First-principles data

Compound; Space group; System; Method; Remark; Result
trigonal WMoCGe; P3m1; -; r²SCAN; -; average volume per atom 13 Å³/atom
SrGdCrO4; C2/m; -; r²SCAN+U; -; E_f -3.1 eV per atom
KBiS2; R-3m; -; r²SCAN; doubtful; directionally averaged hole effective mass (harmonic mean) 1.677 mₑ
triclinic BPO4 (boron phosphate); P1; -2% isotropic strain within the (001) plane; PBEsol; -; theoretical direct band gap 5.625 eV